{"compound": "Li2BiSbO6", "space_group": "C2", "method": "DD-r2SCANH with spin-orbit coupling", "theoretical band gap [eV]": 4.4}
{"compound": "Sr2NiCu3Ga2", "space_group": "R3m", "system": "wavelength: 633, thickness: 10", "method": "r2SCAN+rVV10", "least plasma energy over polarisations [eV]": 2.06, "ratio of the second-greatest to the greatest of the three principal plasma energies": 1, "reflectance at 633 nm [%]": 62, "plasmonic quality −ε1/ε2 at 633 nm": 0.81, "lightness L*": 79, "redness a*": 3}
{"compound": "K3MgIrH6", "space_group": "R-3m", "method": "DFT (r2SCAN)", "magnetic moment [μB/atom]": 0.1}
{"compound": "BiFeO3", "space_group": "R3m", "system": "pressurized to 2.5 GPa", "method": "DFT (PBE)", "theoretical band gap [eV]": 0.0}
{"compound": "2H-LiNbS2", "method": "DFT (PBEsol)", "lowest optical phonon at the zone centre (negative if imaginary) [cm⁻¹]": 61.20, "mean lattice thermal conductivity at 300 K [W/(m K)]": 15.29, "lattice thermal conductivity across the c axis at 300 K [W/(m K)]": 21.27, "mean lattice thermal conductivity at 300 K with a single isotope of each element [W/(m K)]": 15.50}
{"compound": "C3CaCsN3", "space_group": "Fm-3m", "method": "r2SCAN+rVV10", "density [g/cm³]": 1.85, "energy above competing phases [meV/atom]": 332, "cohesive energy [eV/atom]": 5.45}
{"compound": "Bi2CaMg2", "space_group": "P-3m1", "system": "pressurized to 2 GPa", "method": "WC", "electron effective mass [m_e]": 0.28}
{"compound": "Hg5MgZn2", "space_group": "Amm2", "method": "DFT (r2SCAN)", "width of the hyperbolic range of photon energy [eV]": 0.00, "chroma C*": 2, "lightness L*": 93, "redness a*": -1, "yellowness b*": 1, "least plasma energy over polarisations [eV]": 6.07}